Simulation summary

Task: estimate the GGA-PBEsol result for tetragonal ZnNiIrTa (space group #119).
Answer: lowest optical phonon at the zone centre (negative if imaginary) 140.5 cm⁻¹